DFT results

| Compound | Symmetry | System | Method | Remark | Result |
|---|---|---|---|---|---|
| Ba<sub>4</sub>SrF<sub>10</sub> | I4/m | - | r²SCAN | - | E<sub>form</sub> -4.2 eV per atom |
| Ca<sub>3</sub>Ni<sub>4</sub>In<sub>7</sub> | C2/m | - | r²SCAN | - | free-carrier plasma energy without interband screening 3.68 eV; minimum unscreened plasma energy over polarizations 2.94 eV; lowest plasmon frequency 11.80 eV; localised surface plasmon Q factor (−ε<sub>1</sub>/ε<sub>2</sub>) for 633 nm light 0.49; absorptance averaged over the solar spectrum in the opaque limit 35 %; light transmittance τ<sub>v</sub> of a 10 nm layer 27 % |
| Pm-3n Mo3Ge(111) on P-3m1 HfS2(0001) | - | - | r²SCAN+rVV10 with HSE06 band edges | this method failed a lab check: a barrier's change between two metals on one substrate | Schottky barrier height for electrons 0.24 eV; Schottky barrier height for holes 1.60 eV |
| YNiCuZn | R3m | uniaxial strain ∥ [11-20]: +2% | SOGGA11 | - | mean density of states in a window of roughly ±0.2 eV centred on E<sub>F</sub> 0.614 states/eV per atom; Fermi velocity averaged over the Fermi surface 4.887 10⁵ m/s; ΔE vs. the undeformed cell 1.891 meV/atom; uniaxial tensile stress (negative in compression) 1.902 GPa |